DFT results

Task: estimate the PBEsol+DMFT result for RbNiH (Cmcm).
Answer: electronic specific heat coefficient 8.178 mJ/(mol K²)

Task: estimate the PBEsol+DMFT result for the (010) surface of IrPdSi2 (Pmc21) (6.1 Å film).
Answer: electronic specific heat coefficient 2.904 mJ/(mol K²)

Q: What does PBEsol+DMFT give for SrCo2Ga2 (I4/mmm)?
A: The electronic specific heat coefficient is 2.925 mJ/(mol K²).

Task: estimate the PBEsol+DMFT result for Hf2TaV3N6 (R32) (on the lattice of Hf2TaNb3N6).
Answer: electronic specific heat coefficient 15.44 mJ/(mol K²)

Q: What does PBEsol+DMFT give for CoNiZn2 (P4/mmm)?
A: The electronic specific heat coefficient is 21.080 mJ/(mol K²).

Q: What does PBEsol+DMFT give for vanadium disulfide (VS2) (R3m)?
A: The electronic specific heat coefficient is 11.361 mJ/(mol K²).

Q: What does PBEsol+DMFT give for Cu5O8 (F-43m)?
A: The electronic specific heat coefficient is 59.40 mJ/(mol K²).

Task: estimate the PBEsol+DMFT result for Mo2Ru (P4/mmm).
Answer: electronic specific heat coefficient 11.439 mJ/(mol K²)

Q: What does PBEsol+DMFT give for Ru2Ni2Co (Immm)?
A: The electronic specific heat coefficient is 31.190 mJ/(mol K²).

Q: What does PBEsol+DMFT give for Hf2PdO (Cmcm) (on the lattice of Hf2PdN)?
A: The electronic specific heat coefficient is 2.788 mJ/(mol K²).

Q: What does PBEsol+DMFT give for W3MoN4 (Fmm2)?
A: The electronic specific heat coefficient is 9.712 mJ/(mol K²).

Q: What does PBEsol+DMFT give for Hf5VC6 (C2/m)?
A: The electronic specific heat coefficient is 8.47 mJ/(mol K²).